DFT results

When C5H5CuN4 in Pca21 is calculated with r2SCAN+rVV10, the field gradient Vzz (Cu) is -3.83 ×10²¹ V/m², the field gradient's asymmetry (Cu) is 0.26, the quadrupole coupling size (Cu) is 20.4 MHz and the highest NQR line (Cu) is 10.3 MHz. When NiV2(NH3)2O6 in Pnma is calculated with r2SCAN+U, the field gradient Vzz (Ni) is -9.05 ×10²¹ V/m², the field gradient's asymmetry (Ni) is 0.01, the quadrupole coupling size (Ni) is 35.5 MHz, the highest NQR line (Ni) is 17.7 MHz, the field gradient Vzz (V) is 4.71 ×10²¹ V/m² and the field gradient's asymmetry (V) is 0.93. We ran DFT (r2SCAN) on Y3MgN in Pm-3m and found that its field gradient Vzz (Y) is -13.1 ×10²¹ V/m², its field gradient's asymmetry (Y) is 0.00, its field gradient Vzz (Mg) is 0.00 ×10²¹ V/m² and its field gradient Vzz (N) is 0.00 ×10²¹ V/m². When Rb2CdCl2F2 in I4/mmm is calculated with r2SCAN+rVV10, the field gradient Vzz (Cl) is 7.79 ×10²¹ V/m², the field gradient's asymmetry (Cl) is 0.00, the quadrupole coupling size (Cl) is 15.4 MHz, the highest NQR line (Cl) is 7.70 MHz, the field gradient Vzz (F) is 7.82 ×10²¹ V/m² and the field gradient's asymmetry (F) is 0.17. When ZnInCl5 in C2/c is calculated with r2SCAN+rVV10, the field gradient Vzz (Zn) is -2.60 ×10²¹ V/m², the field gradient's asymmetry (Zn) is 0.77, the quadrupole coupling size (Zn) is 7.67 MHz, the highest NQR line (Zn) is 2.11 MHz, the field gradient Vzz (In) is -4.33 ×10²¹ V/m² and the field gradient's asymmetry (In) is 0.41. When CsSrYBr6 in P-31c is calculated with r2SCAN+rVV10, the field gradient Vzz (Cs) is 0.35 ×10²¹ V/m², the field gradient's asymmetry (Cs) is 0.00, the quadrupole coupling size (Cs) is 0.029 MHz, the highest NQR line (Cs) is 0.006 MHz, the field gradient Vzz (Sr) is 1.01 ×10²¹ V/m² and the field gradient's asymmetry (Sr) is 0.00. We ran DFT (r2SCAN) on MgPd3Au2 in P-62m and found that its field gradient Vzz (Mg) is -0.27 ×10²¹ V/m², its field gradient's asymmetry (Mg) is 0.00, its quadrupole coupling size (Mg) is 1.28 MHz, its highest NQR line (Mg) is 0.384 MHz and its field gradient Vzz (Pd) is 1.14 ×10²¹ V/m². When LaRhZn11 in C2/m is calculated with DFT (r2SCAN), the field gradient Vzz (La) is -9.59 ×10²¹ V/m², the field gradient's asymmetry (La) is 0.84, the quadrupole coupling size (La) is 47.8 MHz, the highest NQR line (La) is 9.46 MHz, the field gradient Vzz (Rh) is -1.57 ×10²¹ V/m² and the field gradient's asymmetry (Rh) is 0.05.